First-principles data

Ca2Cu2ZrS5 in C2/m
functional: r²SCAN
rms displacement at 298 K (Zr, a): 0.097 Å
rms displacement at 298 K (Zr, b): 0.085 Å
rms displacement at 298 K (Zr, c): 0.092 Å
rms displacement at 298 K (S, a): 0.095 Å
rms displacement at 298 K (S, b): 0.089 Å
rms displacement at 298 K (S, c): 0.098 Å

monoclinic La2 N2 S1 in C2/c
functional: r²SCAN
rms displacement at 298 K (S, a): 0.080 Å
rms displacement at 298 K (S, b): 0.088 Å
rms displacement at 298 K (S, c): 0.084 Å

SrAl2S4 in Cccm
functional: r²SCAN
rms displacement at 298 K (Sr, a): 0.128 Å
rms displacement at 298 K (Sr, b): 0.106 Å
rms displacement at 298 K (Sr, c): 0.104 Å
rms displacement at 298 K (Al, a): 0.079 Å
rms displacement at 298 K (Al, b): 0.104 Å
rms displacement at 298 K (Al, c): 0.106 Å

monoclinic Ca3 Ga2 P4 in C2/c
functional: r²SCAN
rms displacement at 298 K (P, a): 0.087 Å
rms displacement at 298 K (P, b): 0.082 Å
rms displacement at 298 K (P, c): 0.100 Å

tetragonal Cu2 O2 Se2 Sr2 Zn1 in I4/mmm
functional: r²SCAN
rms displacement at 298 K (O, c): 0.112 Å
rms displacement at 298 K (O, perpendicular to c): 0.088 Å
rms displacement at 298 K (Se, c): 0.106 Å
rms displacement at 298 K (Se, perpendicular to c): 0.097 Å

triclinic Cu3 Mo2 O9 in P-1
functional: r²SCAN
rms displacement at 298 K (Cu, a): 0.099 Å
rms displacement at 298 K (Cu, b): 0.124 Å
rms displacement at 298 K (Cu, c): 0.097 Å
rms displacement at 298 K (Mo, a): 0.088 Å
rms displacement at 298 K (Mo, b): 0.107 Å
rms displacement at 298 K (Mo, c): 0.085 Å

monoclinic Ba1 Cl1 N3 in P2<sub>1</sub>/m
functional: r²SCAN
rms displacement at 298 K (Ba, a): 0.102 Å
rms displacement at 298 K (Ba, b): 0.103 Å
rms displacement at 298 K (Ba, c): 0.110 Å
rms displacement at 298 K (N, a): 0.109 Å
rms displacement at 298 K (N, b): 0.131 Å
rms displacement at 298 K (N, c): 0.136 Å

tetragonal Ba1 Ga4 O12 Sb2 in I4/m
functional: r²SCAN
rms displacement at 298 K (Ba, c): 0.109 Å
rms displacement at 298 K (Ba, perpendicular to c): 0.104 Å
rms displacement at 298 K (Ga, c): 0.056 Å
rms displacement at 298 K (Ga, perpendicular to c): 0.067 Å
rms displacement at 298 K (Sb, c): 0.049 Å
rms displacement at 298 K (Sb, perpendicular to c): 0.060 Å

monoclinic B1 Cs2 K1 P2 in C2/m
functional: r²SCAN+rVV10
rms displacement at 298 K (B, a): 0.174 Å
rms displacement at 298 K (B, b): 0.137 Å
rms displacement at 298 K (B, c): 0.145 Å
rms displacement at 298 K (P, a): 0.190 Å
rms displacement at 298 K (P, b): 0.177 Å
rms displacement at 298 K (P, c): 0.172 Å

monoclinic Cr1 O3 W1 in P2<sub>1</sub>/c
functional: r²SCAN+U
rms displacement at 298 K (O, a): 0.073 Å
rms displacement at 298 K (O, b): 0.071 Å
rms displacement at 298 K (O, c): 0.082 Å

triclinic F5 Ni1 Sb1 in P-1
functional: r²SCAN+U
rms displacement at 298 K (F, a): 0.133 Å
rms displacement at 298 K (F, b): 0.141 Å
rms displacement at 298 K (F, c): 0.135 Å

monoclinic Al2 Mg1 O6 Te1 in C2/c
functional: r²SCAN
rms displacement at 298 K (Te, a): 0.068 Å
rms displacement at 298 K (Te, b): 0.060 Å
rms displacement at 298 K (Te, c): 0.065 Å
rms displacement at 298 K (O, a): 0.083 Å
rms displacement at 298 K (O, b): 0.082 Å
rms displacement at 298 K (O, c): 0.077 Å